First-principles data

1. Rb4GaI5 (I4): SevenNet-0+D3(BJ) (machine-learned potential) unit cell volume 934.0 Å³, number of formula units Z 2
2. K4Sn3Se8 (Ccce): r2SCAN+rVV10 unit cell volume 1858 Å³, number of atoms in the cell 60
3. TaCu3Zn2 (P4/mmm): OFR2 unit cell volume (6 atoms) 78.52 Å³
4. CoRu5Sn6 (C2/m): HISS unit cell volume 459.6 Å³, number of formula units Z 2
5. Pb2Si2CGe3 (Pmm2): MACE-MPA-0 (machine-learned potential) unit cell volume (Z = 1) 182.1 Å³
6. SnSi11 (Cm): DFT (PBE) unit cell volume (24 atoms) 560.3 Å³
7. Ca2PdPtN2 (Pmmm): mBEEF unit cell volume (Z = 1) 102.1 Å³, volume per atom 17.01 Å³
8. Pd2BeAl (Fm-3m): DFT (PBEsol) unit cell volume (Z = 4) 202.6 Å³